With r2SCAN meta-GGA, we obtain for tetragonal Cu$_{2}$MnGaSe$_{4}$ [I$\bar{4}$, no. 82] a 4p orbital population per Ga atom (occupied states) of 1.7, a 4p orbital population per Se atom (occupied states) of 4.8 and a barycentre of the filled part of the Se 4p band referenced to the Fermi energy of -3.32 eV.
Calculations on orthorhombic K$_{2}$Al$_{2}$Si$_{3}$O$_{10}$ [Fdd2, no. 43] with r2SCAN meta-GGA yield a 3p orbital population per K atom (occupied states) of 6.0, a mean energy of the filled potassium 3p states measured from the valence band edge of -11.32 eV, a 3p orbital population per Al atom (occupied states) of 0.7, a mean energy of the filled aluminum 3p states measured from the valence band edge of -3.33 eV, a 3p orbital population per Si atom (occupied states) of 0.9 and a mean energy of the filled silicon 3p states measured from the valence band edge of -4.01 eV.
With r2SCAN meta-GGA, we obtain for trigonal TiMnAs$_{2}$ [P$\bar{3}$m1, no. 164] a 4p orbital population per As atom (occupied states) of 4.0 and a barycentre of the filled part of the As 4p band referenced to the Fermi energy of -3.46 eV.
Calculations on YMn3B4O12 [R3, rhombohedral] with r²SCAN+U yield a 2p orbital population per O atom (occupied states) of 5.0 and a mean energy of the filled oxygen 2p states measured from the valence band edge of -3.90 eV.
Calculations on hexagonal Nb$_{2}$Fe$_{3}$Zn [P6$_{3}$/mmc, no. 194] with r2SCAN meta-GGA yield a 4d orbital population per Nb atom (occupied states) of 4.5, a barycentre of the filled part of the Nb 4d band referenced to the Fermi energy of -2.23 eV, a 3d orbital population per Fe atom (occupied states) of 6.8, a barycentre of the filled part of the Fe 3d band referenced to the Fermi energy of -2.62 eV, a 3d orbital population per Zn atom (occupied states) of 9.9 and a barycentre of the filled part of the Zn 3d band referenced to the Fermi energy of -7.44 eV.
With r2SCAN meta-GGA, we obtain for monoclinic K$_{4}$Au$_{8}$Ga [C2/m, no. 12] a 4p orbital population per Ga atom (occupied states) of 2.6 and a barycentre of the filled part of the Ga 4p band referenced to the Fermi energy of -2.65 eV.
With r2SCAN meta-GGA, we obtain for trigonal LiBiCdF$_{6}$ [P$\bar{3}$1c, no. 163] a 6s orbital population per Bi atom (occupied states) of 1.9, a mean energy of the filled bismuth 6s states measured from the valence band edge of -7.21 eV, a 6p orbital population per Bi atom (occupied states) of 0.9, a mean energy of the filled bismuth 6p states measured from the valence band edge of -3.95 eV, a 4d orbital population per Cd atom (occupied states) of 9.9 and a mean energy of the filled cadmium 4d states measured from the valence band edge of -5.69 eV.
Calculations on Cs2LiGdAt6 [Fm-3m] with r²SCAN+rVV10 yield a 6p orbital population per At atom (occupied states) of 5.5 and a mean energy of the filled astatine 6p states measured from the valence band edge of -1.41 eV.
With r2SCAN meta-GGA, we obtain for monoclinic KScTe$_{2}$O$_{8}$ [C2/c, no. 15] a 3p orbital population per K atom (occupied states) of 6.0, a mean energy of the filled potassium 3p states measured from the valence band edge of -10.44 eV, a 3d orbital population per Sc atom (occupied states) of 1.1, a mean energy of the filled scandium 3d states measured from the valence band edge of -2.61 eV, a 5s orbital population per Te atom (occupied states) of 0.7 and a mean energy of the filled tellurium 5s states measured from the valence band edge of -9.55 eV.
With r2SCAN meta-GGA, we obtain for M-type LuTaO$_{4}$ a 5d orbital population per Lu atom (occupied states) of 1.1, a mean energy of the filled lutetium 5d states measured from the valence band edge of -3.06 eV, a 4f orbital population per Lu atom (occupied states) of 14, a mean energy of the filled lutetium 4f states measured from the valence band edge of -1.59 eV, a 5d orbital population per Ta atom (occupied states) of 2.4 and a mean energy of the filled tantalum 5d states measured from the valence band edge of -3.60 eV.
With r2SCAN meta-GGA, we obtain for orthorhombic CoRh$_{2}$Al$_{8}$ [Immm, no. 71] a 3d orbital population per Co atom (occupied states) of 8.1, a barycentre of the filled part of the Co 3d band referenced to the Fermi energy of -1.81 eV, a 4d orbital population per Rh atom (occupied states) of 8.5, a barycentre of the filled part of the Rh 4d band referenced to the Fermi energy of -3.51 eV, a 3p orbital population per Al atom (occupied states) of 2.1 and a barycentre of the filled part of the Al 3p band referenced to the Fermi energy of -4.47 eV.
With r2SCAN meta-GGA, we obtain for orthorhombic Sr$_{2}$Au$_{2}$Al [Fdd2, no. 43] a 5d orbital population per Au atom (occupied states) of 9.8, a barycentre of the filled part of the Au 5d band referenced to the Fermi energy of -5.03 eV, a 3p orbital population per Al atom (occupied states) of 3.0 and a barycentre of the filled part of the Al 3p band referenced to the Fermi energy of -2.54 eV.
Calculations on Li2SbAsS4 [Imma] with r2SCAN meta-GGA yield a 5s orbital population per Sb atom (occupied states) of 1.9, a mean energy of the filled antimony 5s states measured from the valence band edge of -7.91 eV, a 5p orbital population per Sb atom (occupied states) of 2.2, a 4s orbital population per As atom (occupied states) of 2.0, a mean energy of the filled arsenic 4s states measured from the valence band edge of -10.20 eV and a 4p orbital population per As atom (occupied states) of 2.5.
Calculations on orthorhombic Sr$_{2}$GaAlTe$_{5}$ [Cmc2$_{1}$, no. 36] with r²SCAN+rVV10 yield a 5p orbital population per Te atom (occupied states) of 4.7 and a mean energy of the filled tellurium 5p states measured from the valence band edge of -2.06 eV.
With r2SCAN meta-GGA, we obtain for K3Lu(BO3)2 [Pnnm] a 3p orbital population per K atom (occupied states) of 5.9, a mean energy of the filled potassium 3p states measured from the valence band edge of -12.34 eV, a 5d orbital population per Lu atom (occupied states) of 1.3, a mean energy of the filled lutetium 5d states measured from the valence band edge of -3.28 eV, a 4f orbital population per Lu atom (occupied states) of 14 and a mean energy of the filled lutetium 4f states measured from the valence band edge of -2.11 eV.
With r²SCAN+U, we obtain for monoclinic CeAc$_{2}$CoO$_{6}$ [P2$_{1}$/c, no. 14] a 6d orbital population per Ac atom (occupied states) of 1.1, a mean energy of the filled actinium 6d states measured from the valence band edge of -2.88 eV, a 5f orbital population per Ac atom (occupied states) of 0.4, a mean energy of the filled actinium 5f states measured from the valence band edge of -2.37 eV, a 2p orbital population per O atom (occupied states) of 4.8 and a mean energy of the filled oxygen 2p states measured from the valence band edge of -2.39 eV.
Calculations on trigonal CsKThF$_{6}$ [P$\bar{3}$1c, no. 163] with r2SCAN meta-GGA yield a 5p orbital population per Cs atom (occupied states) of 6.0, a mean energy of the filled cesium 5p states measured from the valence band edge of -4.13 eV, a 3p orbital population per K atom (occupied states) of 6.0, a mean energy of the filled potassium 3p states measured from the valence band edge of -9.28 eV, a 6d orbital population per Th atom (occupied states) of 1.1 and a mean energy of the filled thorium 6d states measured from the valence band edge of -1.59 eV.
Calculations on cubic Y$_{4}$RhAl [F$\bar{4}$3m, no. 216] with r2SCAN meta-GGA yield a 4d orbital population per Y atom (occupied states) of 2.0, a barycentre of the filled part of the Y 4d band referenced to the Fermi energy of -1.59 eV, a 4d orbital population per Rh atom (occupied states) of 8.4, a barycentre of the filled part of the Rh 4d band referenced to the Fermi energy of -2.71 eV, a 3p orbital population per Al atom (occupied states) of 2.4 and a barycentre of the filled part of the Al 3p band referenced to the Fermi energy of -2.13 eV.
With r2SCAN meta-GGA, we obtain for Sr4V2O9 [P-3c1] a 3d orbital population per V atom (occupied states) of 2.8, a mean energy of the filled vanadium 3d states measured from the valence band edge of -3.64 eV, a 2p orbital population per O atom (occupied states) of 5.0 and a mean energy of the filled oxygen 2p states measured from the valence band edge of -2.32 eV.
With r²SCAN+rVV10, we obtain for orthorhombic Fr$_{2}$LiPS$_{4}$ [Fddd, no. 70] a 3p orbital population per P atom (occupied states) of 2.8, a 3p orbital population per S atom (occupied states) of 4.9 and a mean energy of the filled sulfur 3p states measured from the valence band edge of -1.73 eV.
Calculations on trigonal Rb$_{3}$YSb$_{2}$O$_{6}$ [P$\bar{3}$m1, no. 164] with r2SCAN meta-GGA yield a 5p orbital population per Sb atom (occupied states) of 1.8, a mean energy of the filled antimony 5p states measured from the valence band edge of -3.07 eV, a 2p orbital population per O atom (occupied states) of 5.1 and a mean energy of the filled oxygen 2p states measured from the valence band edge of -2.05 eV.
With r2SCAN meta-GGA, we obtain for LaMg2Ga6 [Immm] a 5d orbital population per La atom (occupied states) of 2.0, a barycentre of the filled part of the La 5d band referenced to the Fermi energy of -2.60 eV, a 4f orbital population per La atom (occupied states) of 0.2, a barycentre of the filled part of the La 4f band referenced to the Fermi energy of -1.40 eV, a 4s orbital population per Ga atom (occupied states) of 1.1 and a barycentre of the filled part of the Ga 4s band referenced to the Fermi energy of -6.81 eV.
With r2SCAN meta-GGA, we obtain for MoFe$_{2}$ Laves phase [P6$_{3}$/mmc, no. 194] a 4d orbital population per Mo atom (occupied states) of 5.4, a barycentre of the filled part of the Mo 4d band referenced to the Fermi energy of -2.40 eV, a 3d orbital population per Fe atom (occupied states) of 6.7 and a barycentre of the filled part of the Fe 3d band referenced to the Fermi energy of -2.79 eV.
With r2SCAN meta-GGA, we obtain for CaIn4Ga2 [Cmmm] a 4p orbital population per Ga atom (occupied states) of 2.4 and a barycentre of the filled part of the Ga 4p band referenced to the Fermi energy of -3.15 eV.